Simulation summary

Crystal  Symmetry  Functional  Result
Rb4MnAs2S8  P-1  r2SCAN+rVV10  conventional cell volume (30 atoms) 843.0 Å³; volume per atom 28.10 Å³
Zr30In4BCBi18  Pmc21  r2SCAN  cell volume 2435 Å³; number of formula units Z 2